First-principles data

Y2PdPt [P4/mmm] by DFT-r2SCAN -> imaginary part of the interband dielectric function at 0.5 eV 23, imaginary part of the interband dielectric function at 0.75 eV 8.8, imaginary part of the interband dielectric function at 1 eV 6.1, imaginary part of the interband dielectric function at 1.25 eV 9.6, imaginary part of the interband dielectric function at 1.5 eV 11, imaginary part of the interband dielectric function at 2 eV 7.8
AlB2-type TiB2 [P6/mmm] by DFT-r2SCAN -> unit-cell parameter a 3.025 angstrom, c 3.222 angstrom [expt.: a = 3.028 Å (hexagonal)]
SrMoS₃ [Pm-3m], under 4.5 GPa pressure by HSE03 -> DOS near E_F (about ±0.2 eV) 0.431 states/eV per atom
P-4m2 AlInP2(001) [zincblende (100)] on I-42d MgGeP2(001), fit 2 by r²SCAN+rVV10 -> minimum distance across the interface 2.34 angstrom
Ba8RhPt2Au [P2/m] by DFT-r2SCAN -> average Ba Bader charge 0.92 e, average Rh Bader charge -1.99 e, average Pt Bader charge -1.88 e, average Au Bader charge -1.61 e
Sr₂Pt₄Sn₃Si [P-4m2] by DFT-r2SCAN -> per-atom electron population of the occupied Pt(5d) states 9.1, centre of gravity of the occupied Pt 5d states with respect to the Fermi energy -3.53 eV, per-atom electron population of the occupied Sn(5s) states 1.5, centre of gravity of the occupied Sn 5s states with respect to the Fermi energy -7.85 eV, per-atom electron population of the occupied Sn(5p) states 2.9, centre of gravity of the occupied Sn 5p states with respect to the Fermi energy -3.38 eV
Te in place of Ge or Si at the interface of Ge on Si(001), 0.84×10¹⁴ per cm² by DFT-r2SCAN -> interface segregation energy E_seg with respect to bulk Si 0.05 eV, interface segregation energy E_seg with respect to bulk Ge -0.19 eV
ScCo₂Ni₄ [I4/mmm] by DFT-r2SCAN -> logarithmic derivative of the magnetic moment with respect to volume 0.74, bulk modulus 175 GPa
BiCoSe [P2₁3] by r²SCAN shifted to the HSE06 gap+SOC -> zero-frequency electronic refractive index 5.15, high-frequency dielectric constant 26.5, index of refraction at 589 nm 4.54, photon energy hν at the 1 per micron onset of direct absorption 0.88 eV, calculated onset–gap separation (E_onset − E_gap) 0.17 eV, photon energy hν at the 10 per micron onset of direct absorption 1.11 eV
Hf3Zr3PdSb2 [P-62m], +3% biaxial strain in the (0001) plane by SCAN -> DOS near E_F (about ±0.2 eV) 0.523 states/eV per atom
CaYTeSe [R3m] by r²SCAN+rVV10 -> centre of gravity of the occupied Se 4p states with respect to the Fermi energy -4.90 eV
Sr₂CrTiO₆ [C2/m] by r²SCAN+U -> single-crystal elastic constant C46 0.7 GPa
VMoS₄ [Pm], at the lattice parameters of ZrMoS₄ by LAK -> DOS near E_F (about ±0.2 eV) 0.444 states/eV per atom
Mg₁₂O₁₁(O₂) [Cmme] by DFT-r2SCAN -> ΔE_f -2.8 eV/atom
BaCa₂SbP [P4mm] by r²SCAN+rVV10 -> nearest-neighbour Ca–P distance 2.75 angstrom, nearest-neighbour Ba–P distance 3.06 angstrom, nearest-neighbour Ca–Sb distance 3.25 angstrom
Mg₂GeSiN₄ [Pmn2₁] by DFT-r2SCAN -> u_rms(Mg) along a at 298 K 0.066 angstrom, b-axis RMS displacement of Mg at 298 K 0.064 angstrom, √⟨u_c²⟩ of Mg at 298 K 0.074 angstrom, u_rms(Ge) along a at 298 K 0.055 angstrom, b-axis RMS displacement of Ge at 298 K 0.054 angstrom, √⟨u_c²⟩ of Ge at 298 K 0.054 angstrom